DFT results

At the PBEsol level, GeHf₂O₈Si in #82 shows a unit-cell volume of 237.7 Å³ and a number of formula units Z of 2.
At the r2SCAN level, Ba₂GeMn₄P₃ in #123 shows a unit-cell volume of 430.6 Å³, a number of formula units Z of 2 and a volume per atom of 21.53 Å³.
At the MACE-MPA-0 (machine-learned potential) level, C₅NbW₄ in #187 shows a unit-cell volume of 105.0 Å³ and a number of atoms in the cell of 10.
According to PBE+D3(BJ), CuIn₂PS₂ in #119 has a unit-cell volume (12 atoms) of 272.3 Å³.
According to PBE, Li₇Sn₂ in #65 has a unit-cell volume of 640.3 Å³ and a number of atoms in the cell of 36.
At the revPBE level, Heusler AuCuZn₂ in #225 shows a unit-cell volume (Z = 4) of 241.2 Å³.
At the rev-vdW-DF2 level, TiSiC2 in P-6m2 shows a unit-cell volume of 45.74 Å³ and a number of formula units Z of 1.
At the PBEsol level, Bi₂CdO₄ in #12 shows a unit-cell volume (Z = 2) of 219.4 Å³ and a volume per atom of 15.67 Å³.
At the EAM (force field) level, Ag₃Cu₂ in #71 shows a unit-cell volume (10 atoms) of 153.8 Å³.
According to LDA, Ge₅HfN₈ in #82 has a unit-cell volume (28 atoms) of 328.0 Å³.
At the N12 level, AgInSTe in I212121 shows a unit-cell volume (16 atoms) of 454.2 Å³.
At the PBEsol level, NbScSn₄ in #22 shows a unit-cell volume (Z = 4) of 508.5 Å³.